Simulation summary

We ran r²SCAN on Ag$_{2}$Be$_{2}$F$_{7}$ (space group C2/m, No. 12) and found that its volume of the unit cell (22 atoms) is 280.5 Å³ and its volume per atom is 12.75 Å³.
When CaCoNi$_{3}$O$_{8}$ (space group R-3m, No. 166) is calculated with HSE06, the unit cell volume (hexagonal axes) is 446.4 Å³ and the number of atoms in the cell is 39.
We ran r²SCAN on rock-salt SrO (space group Fm-3m) and found that its unit cell volume is 138.1 Å³, its number of atoms in the cell is 8 and its volume per atom is 17.27 Å³.
We ran PBEsol on CdZnSiO$_{4}$ (space group Imma, No. 74) and found that its conventional cell volume (Z = 4) is 305.9 Å³.
When HfGe$_{2}$O$_{6}$ (space group P4$_{2}$/mnm, No. 136) is calculated with r²SCAN, the unit-cell volume is 187.0 Å³ and the number of formula units Z is 2.
When Pt$_{2}$Al$_{3}$ (space group P-3m1, No. 164) is calculated with vdW-DF3-opt2, the unit cell volume (5 atoms) is 80.30 Å³.
When In4N2PAs (space group Pm) is calculated with PBEsol, the unit cell volume is 165.5 Å³ and the number of atoms in the cell is 8.
When Mg$_{2}$Cl$_{3}$Br (space group P-6m2, No. 187) is calculated with PET-OMAD-S (machine-learned potential), the unit cell volume is 158.5 Å³ and the number of formula units Z is 1.
We ran r²SCAN on Ga3BP3Sb (space group Pmm2) and found that its cell volume (8 atoms) is 158.0 Å³.
We ran LDA on KGaO$_{2}$ (space group I-42d, No. 122) and found that its cell volume is 226.7 Å³ and its number of atoms in the cell is 16.
When In4GaSb5 (space group R3m) is calculated with r²SCAN, the cell volume (hexagonal axes, 30 atoms) is 1019 Å³.
We ran r²SCAN on Ba$_{2}$P$_{2}$TeO$_{9}$ (space group P-1, No. 2) and found that its unit-cell volume is 430.9 Å³ and its number of atoms in the cell is 28.